Simulation summary

Q: What does r²SCAN+U give for NiMoO3 in C2?
A: The ΔEf is -1.62 eV atom⁻¹.

Q: What does r²SCAN + SOC give for Y3Rh9Sn3Si2 in P-62m (remark: The undoped crystal's own electrons and holes change the coefficient by 10 μV/K or more up to 10²¹ per cm³ at 300 K, up to 10²¹ at 600 K and up to 10²¹ at 900 K, and the second set's often at heavier doping and lower temperature too. Those values, of which some even have their sign reversed, hang on the overlap, and on giving electrons and holes the same relaxation time. HSE06 gives these bands no gap)?
A: The 300 K thermoelectric power (TEP) without doping is -7 μV K⁻¹, the 600 K thermoelectric power (TEP) without doping is -11 μV K⁻¹ and the 900 K thermoelectric power (TEP) without doping is -12 μV K⁻¹.

Q: What does HSE06 give for Ni2SiO4 in Pnma?
A: The theoretical electronic band gap is 5.12 eV.

Task: estimate the r2SCAN result for CsMnBr3 (cesium manganese bromide) in P6_3/mmc (biaxial ε∥ = +1%, (0001) plane) (remark: not the ground state).
Answer: magnetic moment per atom 1.00 μ_B/atom